{"compound": "Zn2Ru2CaB", "space_group": "#123", "method": "HSE06 hybrid DFT", "unit cell volume [Å³]": 95.28, "number of formula units Z": 1}
{"compound": "W2C", "space_group": "P-31m", "method": "MACE-MPA-0 (machine-learned potential)", "unit cell volume (Z = 3) [Å³]": 114.7}
{"compound": "LiSb3O4F2", "space_group": "#38", "method": "r2SCAN meta-GGA", "remark": "doubtful: two programs disagree under PBEsol", "unit cell volume (20 atoms) [Å³]": 314.5}
{"compound": "PdFe5", "space_group": "#191", "method": "r2SCAN meta-GGA", "unit cell volume (Z = 1) [Å³]": 80.58, "volume per atom [Å³]": 13.43}
{"compound": "Pd2Ca5Ge", "space_group": "#46", "method": "r2SCAN meta-GGA", "cell volume [Å³]": 857.0, "number of atoms in the cell": 32}
{"compound": "TiRhCuAgO4", "space_group": "#8", "method": "r2SCAN+U", "volume of the unit cell (80 atoms) [Å³]": 1000, "volume per atom [Å³]": 12.50}
{"compound": "cadmium diiodide", "space_group": "#137", "method": "r2SCAN+rVV10", "unit cell volume [Å³]": 243.7, "number of formula units Z": 2, "volume per atom [Å³]": 40.62}
{"compound": "PdZrTe4", "space_group": "#10", "method": "rev-vdW-DF2", "unit cell volume [Å³]": 165.4, "number of formula units Z": 1, "volume per atom [Å³]": 27.57}
{"compound": "Li6Dy4S9", "space_group": "R3m", "method": "r2SCAN meta-GGA", "unit cell volume (hexagonal axes, 57 atoms) [Å³]": 1133}
{"compound": "AuCu3-type Pd3Mg", "method": "DFT (PBEsol)", "conventional cell volume [Å³]": 59.71, "number of atoms in the cell": 4}
{"compound": "Cu2BiSbS4", "space_group": "#156", "method": "r2SCAN+D4", "volume of the unit cell [Å³]": 166.4, "number of formula units Z": 1, "volume per atom [Å³]": 20.80}
{"compound": "hafnium titanate", "space_group": "#119", "method": "SevenNet-0+D3(BJ) (machine-learned potential)", "unit cell volume (12 atoms) [Å³]": 153.7}
{"compound": "ε-Hf3N2", "method": "r2SCAN meta-GGA", "conventional cell volume (hexagonal axes) [Å³]": 207.3, "number of formula units Z": 3, "volume per atom [Å³]": 13.82}
{"compound": "LaCe2O4I", "space_group": "P4/mmm", "method": "r2SCAN+U", "unit cell volume [Å³]": 165.9, "number of atoms in the cell": 8, "volume per atom [Å³]": 20.74}
{"compound": "Te2O5", "space_group": "P21", "method": "HSE06 hybrid DFT", "cell volume V (Z = 2) [Å³]": 202.0}
{"compound": "dhcp cobalt metal", "method": "r2SCAN+rVV10", "volume of the unit cell [Å³]": 42.38, "number of atoms in the cell": 4, "volume per atom [Å³]": 10.60}
{"compound": "PtNiY2Sr6", "space_group": "#38", "method": "r2SCAN meta-GGA", "unit cell volume (20 atoms) [Å³]": 811.8}
{"compound": "diamond cubic elemental silicon", "space_group": "#227", "method": "PET-OMAD-S (machine-learned potential)", "unit cell volume [Å³]": 160.4, "number of atoms in the cell": 8, "volume per atom [Å³]": 20.05}
{"compound": "HfZr2Ti2O10", "space_group": "R-3m", "method": "DFT (PBE)", "volume of the conventional unit cell (hexagonal axes, 45 atoms) [Å³]": 469.4}
{"compound": "AgAuCaBa", "space_group": "#216", "method": "DFT (PBEsol)", "volume of the conventional unit cell [Å³]": 438.1, "number of formula units Z": 4}
{"compound": "BiSbNi2", "space_group": "#187", "method": "SevenNet-l3i5 (machine-learned potential)", "unit cell volume (4 atoms) [Å³]": 74.46, "volume per atom [Å³]": 18.62}
{"compound": "zinc silicon nitride", "space_group": "#156", "method": "PBE+D3(BJ)", "unit cell volume (4 atoms) [Å³]": 42.10, "volume per atom [Å³]": 10.53}
{"compound": "GdKS2", "space_group": "#166", "method": "HSE06 hybrid DFT", "unit cell volume (hexagonal axes, 12 atoms) [Å³]": 319.6}
{"compound": "PtCu6", "space_group": "Fmmm", "method": "EAM (force field)", "volume of the conventional unit cell [Å³]": 353.1, "number of formula units Z": 4}
{"compound": "C9H9ClN2O2", "space_group": "#2", "method": "r2SCAN+rVV10", "unit cell volume [Å³]": 436.5, "number of atoms in the cell": 46, "volume per atom [Å³]": 9.490}
{"compound": "NiAs-type SnIr", "space_group": "#194", "method": "revTPSS", "cell volume V (Z = 2) [Å³]": 76.92}
{"compound": "L12 FePt3", "method": "r2SCAN meta-GGA", "unit cell volume (Z = 1) [Å³]": 58.84, "volume per atom [Å³]": 14.71}
{"compound": "Nb4O5", "space_group": "Cmmm", "method": "r2SCAN meta-GGA", "volume of the conventional unit cell (Z = 2) [Å³]": 221.8, "volume per atom [Å³]": 12.32}
{"compound": "Al3Fe3Mn2", "space_group": "#71", "method": "r2SCAN meta-GGA", "conventional cell volume (16 atoms) [Å³]": 178.5}
{"compound": "Ni2WTi3", "space_group": "#123", "method": "DFT (PBEsol)", "unit cell volume (6 atoms) [Å³]": 83.86}
{"compound": "Cr2LiP5O16", "space_group": "#7", "method": "r2SCAN+U", "cell volume (48 atoms) [Å³]": 608.6, "volume per atom [Å³]": 12.68}
{"compound": "BaHfCr2O7", "space_group": "Imma", "method": "DFT (PBEsol)", "volume of the unit cell (44 atoms) [Å³]": 514.9}